Q: What does DFT-PBEsol give for RbK2I3 [P-3m1]?
A: The elastic stiffness c13 is 9.72 GPa, the elastic stiffness c33 is 16.31 GPa, the elastic stiffness c44 is 9.60 GPa, the Poisson's ratio (Hill) is 0.289, the polycrystalline longitudinal sound velocity is 2.416 km s⁻¹ and the aggregate shear-wave velocity VS is 1.315 km s⁻¹.

Q: What does DFT-PBEsol give for Al6NP5 [P3m1]?
A: The elastic stiffness c13 is 54.06 GPa, the elastic stiffness c33 is 194.3 GPa, the elastic stiffness c44 is 39.62 GPa, the Poisson's ratio (Hill) is 0.309, the empirically predicted hardness HV is 6.180 GPa and the polycrystalline longitudinal sound velocity is 7.777 km s⁻¹.

Q: What does hybrid DFT (HSE06) give for NbCu2 [I4/mmm]?
A: The elastic stiffness c13 is 120.3 GPa, the elastic stiffness c33 is 190.1 GPa, the elastic stiffness c44 is 90.96 GPa, the Poisson's ratio (Hill) is 0.371, the polycrystalline longitudinal sound velocity is 4.852 km s⁻¹ and the aggregate shear-wave velocity VS is 2.198 km s⁻¹.

Task: estimate the DFT-PBEsol result for Ga2AlBN4 [P3m1].
Answer: elastic stiffness c13 115.9 GPa, elastic stiffness c33 483.4 GPa, elastic stiffness c44 96.21 GPa, Poisson's ratio (Hill) 0.342, empirically predicted hardness HV 11.40 GPa and polycrystalline longitudinal sound velocity 7.984 km s⁻¹